ilmenite-type NaNbO3 in R-3 was studied in PET-MAD-S 1.6 (machine-learned potential), where its volume of the conventional unit cell (hexagonal axes) equals 382.7 Å³, its number of atoms in the cell equals 30 and its volume per atom equals 12.76 Å³.
Li7MgN3 in R-3m was studied in r2SCAN meta-GGA, where its volume of the conventional unit cell (hexagonal axes, 66 atoms) equals 590.0 Å³.
Within rev-vdW-DF2, HgPbSSe in P3m1 is found to have a volume of the conventional unit cell of 131.0 Å³, a number of atoms in the cell of 4 and a volume per atom of 32.74 Å³.
GeAsF7 in R3m was studied in r²SCAN+rVV10, where its volume of the conventional unit cell (hexagonal axes) equals 445.0 Å³ and its number of formula units Z equals 3.